First-principles data

Compound & Space group & System & Functional & net magnetic moment of the vacancy supercell relative to the pristine supercell [μ_B] \\
\hline
CdSn2As2 & R-3m & neutral Cd vacancy & r2SCAN+rVV10 & 0.00 \\